DFT results

AgCuIn2Sn2S8 [Imm2] was studied in hybrid DFT (HSE06), where its calculated electronic band gap equals 1.38 eV.
SrCd2Cl6 [C2/m] was studied in LC-ωPBE, where its calculated electronic band gap equals 10.05 eV.